Calculated properties

[r²SCAN+DMFT at 600 K with no U on the anions] Ir2KO6 (No. 162): weight of the conductivity under 0.5 eV by DMFT, as a share of the bands' = 96 %, daylight transmittance of a 10 nm film by DMFT = 84.6 %, solar absorptance of a metal's flat surface by DMFT = 63 %, absorption coefficient at 633 nm by DMFT = 14.7 per μm, reflectance at 633 nm by DMFT = 36 %, paramagnet's gap in DMFT's optics = 0.0 eV